Calculations on CaCu2AlS4 [I-42m] with HSE06 yield a theoretical band gap of 0.00 eV.

With r2SCAN, we obtain for MgZnO2 [P-3m1] (+0.5% uniaxial deformation along [0001]) a theoretical band gap of 2.56 eV. Measurements on Mg0.5Zn0.5O (alloy) find a band gap of 4.5 eV (film).

With HSE06, we obtain for y-Y2Si2O7 (-1% (001) biaxial strain) a theoretical band gap of 7.10 eV.

With GW (G0W0@r2SCAN), we obtain for MgZn3W4O16 [P2] a theoretical band gap of 4.75 eV.

Calculations on HfTi3MoC5 [R3m] with vdW-DF-C09 yield a theoretical band gap of 0.00 eV.

Calculations on KTl2PuF6 [C2/m] with HSE06 yield a theoretical band gap of 2.11 eV.

Calculations on BaNiPuS4 [P-1] with HSE06 yield a theoretical band gap of 0.76 eV.

With HSE06, we obtain for ErPN2 [P21/m] (remark: 4f levels left out) a theoretical band gap of 0.82 eV.

Calculations on HfCoAl [P-62m] with r2SCAN yield a theoretical band gap of 0.00 eV.

Calculations on CuPt2F12 [P-1] with r2SCAN+rVV10 yield a theoretical band gap of 0.00 eV.

Calculations on RbCeSnSe3 [P2_1/m] with HSE06 yield a theoretical band gap of 1.55 eV.

With PBEsol, we obtain for the SrCuBi(11-20) surface [R3m] (6.9 Å thin film) a theoretical band gap of 0.00 eV.

Calculations on Fe9Ti3O16 [P-1] with HSE06 yield a theoretical band gap of 1.51 eV.

With HSE06+D3, we obtain for Cs2Hg3I8 [Cm] (remark: it relaxed far from the starting structure) a theoretical band gap of 2.63 eV.

Calculations on Li4US5 [I4/m] with HSE06 yield a theoretical band gap of 2.06 eV.

Calculations on LiFe(SeO4)Cl [P2_1/m] with HSE06 yield a theoretical band gap of 3.34 eV.

With r2SCAN, we obtain for V2RhC [P6_3/mmc] a theoretical band gap of 0.00 eV.

With r2SCAN, we obtain for LaRh3Sn2 [P6/mmm] a theoretical band gap of 0.00 eV.

With HSE06, we obtain for SrThF6 [R-3] a theoretical band gap of 8.67 eV.

With r2SCAN, we obtain for TiMn2GaC2 [P6_3/mmc] a theoretical band gap of 0.00 eV.

With G0W0 with spin-orbit coupling, we obtain for NH4AlGeO4 [Pna2_1] a theoretical band gap of 7.40 eV.

With r2SCAN, we obtain for Cs2Sc12Ge3S12 [C2/m] a theoretical band gap of 0.00 eV.

Calculations on Mg2Ta2Ti [I4/mmm] with HSE06 yield a theoretical band gap of 0.00 eV.

Calculations on Ba2AlBiO6 [Fm-3m] with HSE06 yield a theoretical band gap of 1.49 eV.